First-principles data

We ran DFT (r2SCAN) on the magnesium–tantalum complex (Mg_Hf–Ta_Hf) in ferroelectric orthorhombic hafnium dioxide (remark: the host may rearrange around Mg_Hf–Ta_Hf(+2); a lower state of Mg_Hf–Ta_Hf(+2) may be missing; the host may rearrange around Mg_Hf(+1)) and found that its complex binding energy for Mg_Hf^+1 + Ta_Hf^+1 → (Mg_Hf-Ta_Hf)^+2 (energy released on pairing) is 0.49 eV. When Ca on Ga's site next to Sn on Ga's site in wurtzite GaN in P63mc is calculated with hybrid DFT (HSE06), the complex binding energy for Ca_Ga^0 + Sn_Ga^+1 → (Ca_Ga-Sn_Ga)^+1 (energy released on pairing) is 0.18 eV and the complex binding energy for Ca_Ga^-1 + Sn_Ga^+1 → (Ca_Ga-Sn_Ga)^0 (energy released on pairing) is 0.44 eV. When the vacancy–hydrogen complex (V_Sb–H_i) in zinc-blende gallium(III) antimonide is calculated with hybrid DFT (HSE06) (remark: v_Sb–H_i can rearrange into a lower defect; v_Sb(-1) can rearrange into a lower defect; v_Sb can rearrange into a lower defect), the complex binding energy for V_Sb^-1 + H_i^+1 → (V_Sb-H_i)^0 (energy released on pairing) is 1.78 eV. When the lithium–titanium complex (Li_Mg–Ti_Mg) in rock-salt magnesia is calculated with hybrid DFT (HSE06), the complex binding energy for Li_Mg^-1 + Ti_Mg^+2 → (Li_Mg-Ti_Mg)^+1 (energy released on pairing) is 0.99 eV, the complex binding energy for Li_Mg^-1 + Ti_Mg^+1 → (Li_Mg-Ti_Mg)^0 (energy released on pairing) is 0.54 eV and the complex binding energy for Li_Mg^-1 + Ti_Mg^0 → (Li_Mg-Ti_Mg)^-1 (energy released on pairing) is 0.08 eV. We ran PBE0 on the zirconium–vacancy complex (Zr_La–V_La) in hexagonal lanthanum(III) oxide (remark: the host may rearrange around Zr_La–v_La(+1); the host may rearrange around v_La(0)) and found that its complex binding energy for Zr_La^+1 + V_La^0 → (Zr_La-V_La)^+1 (energy released on pairing) is 0.64 eV. When C on N's site next to Si on B's site in BN in F-43m is calculated with DFT (r2SCAN), the complex binding energy for C_N^0 + Si_B^+1 → (C_N-Si_B)^+1 (energy released on pairing) is 0.24 eV and the complex binding energy for C_N^-1 + Si_B^+1 → (C_N-Si_B)^0 (energy released on pairing) is 1.01 eV. We ran hybrid DFT (HSE06) on a vacancy of O next to interstitial H in wurtzite ZnO in P63mc (remark: the atom fills the vacancy) and found that its complex binding energy for EF at midgap (energy released on pairing) is 0.13 eV, its complex binding energy for EF at the CBM (energy released on pairing) is 0.85 eV and its complex binding energy for neutral pair from neutral constituents (energy released on pairing) is 0.85 eV. We ran hybrid DFT (HSE06) on the hafnium–sulfur complex (Hf_Si–S_O) in α-quartz silicon dioxide in P3221, trigonal (remark: some electrons of Hf_Si–S_O(-2) may be the host's own; the host may rearrange around Hf_Si–S_O(-2)) and found that its complex binding energy for Hf_Si^-1 + S_O^0 + e⁻ → (Hf_Si-S_O)^-2 (energy released on pairing) is 1.53 eV. When the lanthanum–magnesium complex (La_Zr–Mg_Zr) in baddeleyite (zirconium oxide) is calculated with DFT (r2SCAN), the complex binding energy for La_Zr^-1 + Mg_Zr^-2 → (La_Zr-Mg_Zr)^-3 (energy released on pairing) is -0.09 eV. We ran hybrid DFT (HSE06) on the arsenic–carbon complex (As_B–C_As) in c-boron monoarsenide (remark: As_B–C_As can rearrange into a lower defect) and found that its complex binding energy for As_B^0 + C_As^-1 → (As_B-C_As)^-1 (energy released on pairing) is 1.27 eV. When the nitrogen–oxygen complex (N_S–O_S) in molybdenite (molybdenum(IV) sulfide) in P63/mmc, hexagonal is calculated with DFT (r2SCAN), the complex binding energy for N_S^-1 + O_S^0 → (N_S-O_S)^-1 (energy released on pairing) is 0.10 eV. When the gallium–vacancy complex (Ga_Al–V_O) in corundum (aluminium oxide) is calculated with hybrid DFT (HSE06) (remark: some electrons of Ga_Al(-2) may be the host's own), the complex binding energy for Ga_Al^-2 + V_O^0 → (Ga_Al-V_O)^-2 (energy released on pairing) is 1.79 eV. We ran DFT (r2SCAN) on the magnesium–strontium complex (Mg_Hf–Sr_Hf) in hafnium zirconate in Pc, monoclinic (an ordered alloy) and found that its complex binding energy for Mg_Hf^-2 + Sr_Hf^-2 → (Mg_Hf-Sr_Hf)^-4 (energy released on pairing) is -0.44 eV. We ran hybrid DFT (HSE06) on the tellurium–vacancy complex (Te_As–V_As) in CuAu-I ordered InGaAs2 in P-4m2, tetragonal (an ordered alloy) and found that its complex binding energy for Te_As^+1 + V_As^+1 → (Te_As-V_As)^+2 (energy released on pairing) is -0.01 eV and its complex binding energy for Te_As^+1 + V_As^+1 + 2 e⁻ → (Te_As-V_As)^0 (energy released on pairing) is 0.06 eV. We ran hybrid DFT (HSE06) on the molybdenum–oxygen complex (Mo_W–O_Se) in 2H-tungsten(IV) selenide in P63/mmc, hexagonal and found that its complex binding energy for Mo_W^0 + O_Se^0 → (Mo_W-O_Se)^0 (energy released on pairing) is -0.07 eV. We ran DFT (r2SCAN) on the calcium–zinc complex (Ca_Ga–Zn_Ga) in beta-gallia (remark: the host may rearrange around Ca_Ga–Zn_Ga(+1)) and found that its complex binding energy for Ca_Ga^0 + Zn_Ga^+1 → (Ca_Ga-Zn_Ga)^+1 (energy released on pairing) is 0.17 eV.